Computed values

Ti2Se3 in No. 148
functional: HSE06
largest eigenvalue of the hole effective mass tensor: 0.95 m₀
density-of-states mass md* for holes: 1.7 m₀
VB effective density of states at room temperature: 5.8e+19 per cm³